DFT results

r2SCAN predicts that LaCoO3 in P4/mbm (remark: doubtful) has a net moment per formula unit of 0.00 μB. LDA+U predicts that EuCo4P3 in P4/mmm (remark: another spin order may be lower) has a net moment per formula unit of 6.97 μB. r²SCAN+U gives Al3CrO6 in R3 a net moment per formula unit of 0.00 μB. PBE predicts that TmNi3IrB4 in Pmn21 (remark: 4f moments left out) has a net moment per formula unit of 0.00 μB. PBE gives sulvanite-type copper tantalum telluride a net moment per formula unit of 0.00 μB. r2SCAN gives Ti3N2 in R-3c a net moment per formula unit of 0.00 μB. r2SCAN gives MnFePt2Ni4 in C222 (remark: another spin order may be lower) a net moment per formula unit of 10.54 μB. HSE06 predicts that Ni8AgAu in P2/m (remark: doubtful: the cell isn't fully relaxed; another spin order may be lower) has a net moment per formula unit of 7.46 μB. r2SCAN gives barium dititanate in C2 a net moment per formula unit of 0.00 μB. r2SCAN gives HfCo4B4 in I41/acd (remark: the magnetic order is undecided) a net moment per formula unit of 0.00 μB. BEEF-vdW gives rhodochrosite (manganese carbonate) (remark: in its own antiferromagnetic order) a net moment per formula unit of 0.00 μB. r²SCAN+rVV10 predicts that PbMn2ThO6 in Pmc21 has a net moment per formula unit of 8.0 μB. HSE06 gives barium selenite in P21/m a net moment per formula unit of 0.00 μB. PBEsol predicts that Mn3In2Si in Cmmm (remark: doubtful: the cells may differ in a second way, such as a distortion that only some of them made, so their differences needn't come from the stated change; another spin order may be lower) has a net moment per formula unit of 7.85 μB. PBEsol predicts that Sr2TiRuO6 in P4/mmm (remark: other calculations of this phase find no net moment) has a net moment per formula unit of 0.55 μB. HSE06 predicts that Fe3Si2 in R-3m (remark: other calculations of this phase find no net moment) has a net moment per formula unit of 7.01 μB. r2SCAN gives VPd15In4 in P4/mmm a net moment per formula unit of 0.00 μB. r²SCAN+U+rVV10 predicts that Tl2MoCl5 in I4/mcm has a net moment per formula unit of 0.00 μB. HSE06+D3 predicts that BONH2 in P21 has a net moment per formula unit of 0.00 μB. PBEsol predicts that Pt2CoNi3Cu2Ru8 in I4mm (remark: another spin order may be lower) has a net moment per formula unit of 2.05 μB. PBEsol gives SrHgS2 in C2/m a net moment per formula unit of 0.00 μB. r²SCAN+rVV10 predicts that barium metasilicate in Pnma has a net moment per formula unit of 0.00 μB. vdW-DF-cx gives NbMnTe4 in P2/m a net moment per formula unit of 3.77 μB. r2SCAN predicts that Hg2FePd3Se6 in P-3m1 has a net moment per formula unit of 0.00 μB. rev-vdW-DF2 gives orthorhombic iron disilicide a net moment per formula unit of 0.00 μB. PBEsol predicts that Ba2CoMoO6 in P4/mmm (remark: another spin order may be lower) has a net moment per formula unit of 2.85 μB. PBEsol predicts that Ti3Ni15Ru5P6 in Cm has a net moment per formula unit of 0.00 μB. r2SCAN gives La2AuSi2 in C2/m a net moment per formula unit of 0.00 μB. PBEsol gives V3Si2 in P4/mbm a net moment per formula unit of 0.00 μB. PW91 predicts that Fe2CoPt2Ir3 in Pmm2 (remark: another spin order may be lower) has a net moment per formula unit of 7.48 μB. r2SCAN gives KHfF5 in Cmce a net moment per formula unit of 0.00 μB. r2SCAN predicts that BiMg4AlTe4 in R3m has a net moment per formula unit of 0.00 μB.